{"formula": "RbPt2B2", "sg": "C2/m", "xc": "DFT-r2SCAN", "cell volume [Å³]": 211.8, "number of formula units Z": 2, "volume per atom [Å³]": 21.18}
{"formula": "tetragonal Ga4SbAs2P", "sg": "P-42m, #111", "xc": "GFN1-xTB (tight binding)", "unit cell volume (8 atoms) [Å³]": 198.5}
{"formula": "tetragonal scandium monotelluride", "sg": "P4/nmm, #129", "xc": "SCAN+rVV10", "conventional cell volume (Z = 2) [Å³]": 100.5, "volume per atom [Å³]": 25.13}
{"formula": "CsCl-type TmCd", "xc": "r2SCAN+rVV10", "volume of the conventional unit cell [Å³]": 48.52, "number of formula units Z": 1, "volume per atom [Å³]": 24.26}
{"formula": "pyrite-type nickel diselenide", "sg": "Pa-3, #205", "xc": "DFT-PBEsol", "conventional cell volume (12 atoms) [Å³]": 197.8, "volume per atom [Å³]": 16.48}
{"formula": "monoclinic CsKBe2Br6", "sg": "Cm, #8", "xc": "DFT-PBEsol", "unit cell volume [Å³]": 628.1, "number of formula units Z": 2, "volume per atom [Å³]": 31.40}
{"formula": "Pb6SSe3Te2", "sg": "Pmm2", "xc": "DFT-r2SCAN", "unit-cell volume (12 atoms) [Å³]": 369.7}
{"formula": "monoclinic Pt4VSi3", "sg": "Pm, #6", "xc": "WC", "remark": "doubtful: it relaxed to a cell whose proportions differ from the given one's by over 8%", "volume of the conventional unit cell (8 atoms) [Å³]": 118.8, "volume per atom [Å³]": 14.85}
{"formula": "orthorhombic Ta5Pd", "sg": "Cmmm, #65", "xc": "DFT-r2SCAN", "volume of the unit cell [Å³]": 209.5, "number of atoms in the cell": 12, "volume per atom [Å³]": 17.46}
{"formula": "cubic ScAuCo4", "sg": "F-43m, #216", "xc": "DFT-PBEsol", "volume of the conventional unit cell [Å³]": 307.9, "number of atoms in the cell": 24}
{"formula": "zinc-blende aluminum nitride", "xc": "DFT-PBE", "volume of the unit cell (Z = 4) [Å³]": 85.37, "volume per atom [Å³]": 10.67}
{"formula": "Ba4CaZn", "sg": "P4/mmm", "xc": "HISS", "conventional cell volume [Å³]": 316.0, "number of formula units Z": 1}